Computed values

BaNi(SeO₄)₂ in R3̄, 300 K by r2SCAN+U -> phonon frequency below which 50% of the heat is carried for a grain size of 100 nm 70 cm^-1, phonon frequency below which 90% of the heat is carried for a grain size of 100 nm 185 cm^-1
Cu₂ZnSiTe₃S in Cm, 300 K by r2SCAN -> phonon frequency below which 50% of the heat is carried for a grain size of 100 nm 46 cm^-1, phonon frequency below which 90% of the heat is carried for a grain size of 100 nm 85 cm^-1
AgCuZnSnTe4 in I-4, at 300 K by r2SCAN+rVV10 -> phonon frequency below which 50% of the heat is carried for a grain size of 100 nm 38 cm^-1, phonon frequency below which 90% of the heat is carried for a grain size of 100 nm 81 cm^-1
double perovskite Ca₂AlTaO₆, 300 K by r2SCAN -> phonon frequency below which 50% of the heat is carried for a grain size of 100 nm 95 cm^-1, phonon frequency below which 90% of the heat is carried for a grain size of 100 nm 379 cm^-1
Ca₃P₄ in Fdd2, 600 K by r2SCAN -> phonon frequency below which 50% of the heat is carried for a grain size of 100 nm 70 cm^-1, phonon frequency below which 90% of the heat is carried for a grain size of 100 nm 144 cm^-1
Ba₄LaMn₃O₁₂ in R3̄m, 300 K by r2SCAN+U -> phonon frequency below which 50% of the heat is carried for a grain size of 100 nm 66 cm^-1, phonon frequency below which 90% of the heat is carried for a grain size of 100 nm 304 cm^-1
BaAu₂(SO₄)₄ in C2/m, 300 K by r2SCAN -> phonon frequency below which 90% of the heat is carried for a grain size of 100 nm 402 cm^-1
B-type aluminum metaphosphate, 600 K by r2SCAN -> phonon frequency below which 50% of the heat is carried for a grain size of 100 nm 104 cm^-1, phonon frequency below which 90% of the heat is carried for a grain size of 100 nm 460 cm^-1